Computed values

[MACE-MPA-0 (machine-learned potential)] monoclinic CoRu₃Ag₆Cu₆ (Pm, #6): volume of the conventional unit cell (Z = 1) = 234.6 Å³
[r2SCAN meta-GGA] Bi2O2(BO3) (Cmc21): volume of the conventional unit cell = 409.6 Å³, number of atoms in the cell = 32